Calculated properties

CdHg3O4 (space group Pm-3m) / HSE (remark: doubtful: the cell and its end members may not have kept one structure) / energy of mixing from CdO and HgO in the Fm-3m structure 6.460 meV/atom